* KTl2NdI6 in R3: r2SCAN+rVV10 (remark: 4f levels left out) energy above the convex hull 66 meV atom⁻¹, crystal density 4.86 g/cm3, formation energy with SOC -1.207 eV/atom
* LaAuTeS in Pbcm: r2SCAN+rVV10 energy above the convex hull 59 meV atom⁻¹, E_coh per atom 4.83 eV/atom, crystal density 8.19 g/cm3, formation energy with SOC -1.418 eV/atom